Computed values

r²SCAN gives HfTi4Nb [P21/m] a net moment per formula unit of 0.00 μB.
LAK gives tetragonal Y2NiSiO6 [P4/mmm, no. 123] (remark: another spin order may be lower) a magnetic moment per formula unit of 1.93 μB.
r²SCAN+rVV10 gives Mg27Te23S4 [F-43m] a magnetic moment per formula unit of 0.00 μB.
r²SCAN gives LiAlSi2O6 [C222] a total magnetic moment per formula unit of 0.00 μB.
r²SCAN gives tetragonal Rb3MgH5 [I4/mcm, no. 140] a total spin moment per formula unit of 0.00 μB.
r²SCAN+rVV10 predicts that orthorhombic Rb2O2 (rubidium peroxide) [Immm, no. 71] has a magnetic moment of 0.00 μB/formula unit.
r²SCAN+rVV10 predicts that Pb6S5 [C2/m] has a total magnetic moment of 0.00 μB per formula unit.
r²SCAN predicts that Sr2CaWO6 [I4/m] has a total spin moment per formula unit of 0.00 μB.
r²SCAN gives MnAu4 [I4/m] a total spin moment of 4.35 μB per formula unit.
r²SCAN gives hexagonal CaAgBi [P-62m, no. 189] a total magnetic moment per formula unit of 0.00 μB.
r²SCAN predicts that KAl2SbO6 [P2/m] has a total spin moment of 0.00 μB/formula unit.
HSE06+D3 gives (NH4)8(SeO3I)(IO4)7 [P1] a magnetic moment of 0.00 μB per formula unit.